Task: estimate the r2SCAN result for cubic La2O7Rh2 (Fd-3m, No. 227).
Answer: spectral reflectance R(λ) at 450 nm 31 %, spectral reflectance R(λ) at 550 nm 27 %, spectral reflectance R(λ) at 633 nm 21 % and spectral reflectance R(λ) at 650 nm 20 %

Q: What does PBEsol give for Ca2NiPt3 (R-3m)?
A: The electronic density of states near the Fermi level (within about 0.2 eV) is 0.779 states/eV per atom, the GH is 63.46 GPa, the Hill Young's modulus EH is 165.5 GPa, the stiffness matrix element C11 is 251.3 GPa, the stiffness matrix element C12 is 106.3 GPa and the stiffness matrix element C13 is 83.69 GPa.

Q: What does r2SCAN give for monoclinic Au8CaLa2 (C2/m, No. 12)?
A: The density of electronic states at εF is 0.27 per eV per atom.

Task: estimate the r2SCAN result for trigonal Ag2La2SiSn (P3m1, No. 156).
Answer: Bader partial charge averaged over La sites 1.55 e, Bader partial charge averaged over Ag sites -0.63 e, Bader partial charge averaged over Sn sites -0.83 e and Bader partial charge averaged over Si sites -1.01 e

Q: What does r2SCAN give for tetragonal BaGe2P2 (P4_2mc, No. 105) (at 300 K)?
A: The κ_lat (a axis) is 2.2 W/mK, the LTC along the b-axis is 2.2 W/mK and the LTC along the c-axis is 2.3 W/mK.

Task: estimate the r²SCAN+rVV10 result for orthorhombic CeEuTe6 (Amm2, No. 38).
Answer: total DOS at the Fermi energy calculated with SOC 0.85 per eV per atom

Task: estimate the r²SCAN+rVV10 result for C14H32B2MnO18 (P-1).
Answer: ΘCW 0.11 K

Task: estimate the r²SCAN with HSE06 band edges result for Zr on Ho's site in HoCuS2 (Pnma) (remark: further charges may be stable; 4f levels left out).
Answer: donor level (+/0) above Ev 1.79 eV and donor level (+/0) below Ec 0.84 eV

Q: What does r2SCAN give for Y4Pd3Pt (Pm)?
A: The mean Bader basin volume V_Bader of Y is 16.0 Å^3, the mean Bader basin volume V_Bader of Pd is 27.7 Å^3 and the mean Bader basin volume V_Bader of Pt is 30.4 Å^3.

Task: estimate the r2SCAN result for La3Nb2N6 (I4/mmm).
Answer: La phonon band center 118 1/cm, Nb phonon band center 239 1/cm and N phonon band center 415 1/cm

Task: estimate the r²SCAN+D3(BJ) result for a 2D slab of orthorhombic STeW (Imm2, No. 44) (2 layers).
Answer: cleavage energy Ecl 0.48 J/m²

Q: What does r²SCAN with HSE06 band edges give for a Tm atom occupying a Bi lattice site (Tm_Bi) in trirutile-type Bi2MgO6 (in equilibrium with the phases into which the crystal would decompose) (remark: further charges may be stable)?
A: The midgap formation energy is 3.43 eV.

Task: estimate the r²SCAN+U+rVV10 result for monoclinic Br3MnN (C2/m, No. 12).
Answer: calculated direct band gap 0.77 eV

Task: estimate the r2SCAN result for orthorhombic AlRu4Ti3 (Pmmm, No. 47).
Answer: unscreened Drude plasma energy 4.23 eV, smallest principal Drude plasma energy ħω_p 3.35 eV, first (lowest) plasmon energy 15.18 eV, total solar absorptance of an opaque surface 45 %, VLT (10 nm film) 12 % and hyperbolic window width 0.00 eV

Task: estimate the r²SCAN and r²SCAN+rVV10 result for orthorhombic I3Tl (Pnma, No. 62).
Answer: ε(0) 20.6

Q: What does r²SCAN+rVV10 with HSE06 band edges give for P63/mmc GaS(0001) on Fm-3m KF(100)?
A: The VBM of GaS relative to KF is 1.96 eV and the CBM of GaS relative to KF is -4.16 eV.